rock-salt NZr, at p = 2.5 GPa | PBE | density of states within about 0.2 eV of the Fermi level: 0.318 states/eV per atom | mean Fermi velocity: 10.64 10⁵ m/s
trigonal GeSi [#156], at p = 1 GPa | Tersoff (force field) | volume: 21.0 Å³ per atom
orthorhombic B₂BaO₄ [#19] | r2SCAN | density: 3.85 g/cm³ | energy above competing phases: 22 meV/atom | cohesive energy: 6.55 eV/atom [measured: B2BaO4 (β, R3c): density = 3.85 g/cm³ (298 K)]
tetragonal AlAs₄GaIn₂ [#111] | B3LYP | calculated band gap: 1.42 eV